crystal, symmetry, functional, remark, result
potassium trifluorostannate(II), No. 221, PET-OMat-S (machine-learned potential), -, unit-cell volume (5 atoms) 105.6 Å³
MoCoAl2, No. 123, HISS, not the ground state; doubtful, volume of the conventional unit cell 52.53 Å³; number of formula units Z 1; volume per atom 13.13 Å³
Hf2V2CN3, No. 25, r2SCAN, -, volume of the unit cell (Z = 1) 85.17 Å³
Sr2HfH8, No. 12, MACE-MPA-0 (machine-learned potential), -, cell volume (Z = 2) 276.8 Å³
Mn2PN3, No. 144, r2SCAN+rVV10, -, cell volume (Z = 3) 193.3 Å³
TiAuZn, P-62m, r2SCAN, -, unit cell volume (9 atoms) 144.6 Å³
Bi3SCl7, No. 156, r2SCAN+rVV10, -, unit-cell volume 329.3 Å³; number of formula units Z 1
wolframite indium tantalate, No. 13, vdW-DF3-opt2, -, unit cell volume (12 atoms) 146.5 Å³